Calculated properties

TaW$_{2}$Se$_{2}$S$_{4}$ (space group P3m1, No. 156) / r2SCAN+rVV10 / total spin moment per formula unit: 0.81 μB
NaOsO3 (space group Cmcm) / DFT (r2SCAN) / total magnetic moment per formula unit: 0.00 μB
Au2SnTe2S (space group Cmc21) / r2SCAN+rVV10 / net magnetic moment: 0.00 μB per formula unit
SrMgBiH (space group P$\bar{3}$m1, No. 164) / DFT (PBEsol) / magnetic moment: 0.00 μB/formula unit